| Crystal | Space group | Case | Theory | Result |
|---|---|---|---|---|
| SrSnS₂ | Pmc2₁ | substitutional phosphorus impurity at the sulfur site (P_S) (next to 4 Sn and 2 Sr), 1 in 16 | DFT (PBEsol) | substitutional energy 1.68 eV |
| Co₅Ga₄Ge | P4/mmm | - | r2SCAN meta-GGA | bare conduction-electron plasma energy E_p 4.35 eV; lowest bare plasma energy over all polarisations 2.84 eV; solar absorptance of an opaque sample 47 %; VLT (10 nm film) 29 %; interband ε_2 averaged over 800–2500 nm 24 |